Task: estimate the SevenNet-0+D3(BJ) (machine-learned potential) result for Ga4 S3 Te1 [Pm, no. 6].
Answer: cell volume 188.8 Å³ and number of formula units Z 1

Q: What does HISS give for Ge1 Mn1 Sc1 [P4/nmm, no. 129]?
A: The unit cell volume is 110.6 Å³, the number of atoms in the cell is 6 and the volume per atom is 18.43 Å³.

Task: estimate the r2SCAN meta-GGA result for Cl6 Na3 Sc1 [R3, no. 146].
Answer: unit cell volume (hexagonal axes) 737.5 Å³ and number of atoms in the cell 30

Q: What does DFT (PBE) give for CsCl-type TlI [Pm-3m]?
A: The unit cell volume (Z = 1) is 78.68 Å³.

Task: estimate the PBE+D3(BJ) result for LiTi3Se6 [P-3m1].
Answer: cell volume V 193.6 Å³ and number of formula units Z 1

Task: estimate the PET-OMat-S (machine-learned potential) result for Ni4GeSi3 [Pm].
Answer: cell volume 99.96 Å³ and number of atoms in the cell 8

Task: estimate the PBEsol+D3(BJ) result for Al1 Ga1 N2 [Pmn2_1, no. 31].
Answer: volume of the unit cell 85.81 Å³ and number of formula units Z 2

Task: estimate the DFT (PBE) result for TiTaCoAl [Pmmm].
Answer: volume of the unit cell 59.48 Å³ and number of formula units Z 1